Formula	Space group	System	Functional	Volume [A^3/atom]
La2ZnS4	Pnma	-	r2SCAN+rVV10	27.2
NiGaSn2O6	R3	-	DFT-PBEsol	11.3
Ge2Sn5Si	Cmm2	-3% biaxial strain in the (001) plane	DFT-r2SCAN	30.6
2H-YCuO2	P63/mmc	uniaxial strain ε = -1.6% along [0001]	DFT-r2SCAN	15.2
Sc3MgRh2	P4/mmm	-	DFT-r2SCAN	18.8
Sr4CaZn	P4/mmm	-	DFT-HSE06	45.6
PdHF6	C2/m	+0.75% biaxial strain parallel to (001)	rev-vdW-DF2	12.1
Na2ScBiSe2S2	P2/m	+1% biaxial strain parallel to (001)	DFT-PBEsol	23.4